First-principles data

- Fe7Co5PtNi (P4mm, #99): MACE-MPA-0 (machine-learned potential) unit cell volume 168.6 Å³, number of atoms in the cell 14
- magnesium dicarbide (C2/m, #12): DFT (PBEsol) unit cell volume (12 atoms) 142.6 Å³, volume per atom 11.88 Å³
- Y3TiN4 (Cmmm, #65): DFT (PBEsol) unit cell volume (16 atoms) 205.7 Å³
- Sr3Sn4Se7 (C2, #5): r2SCAN meta-GGA cell volume V 829.9 Å³, number of formula units Z 2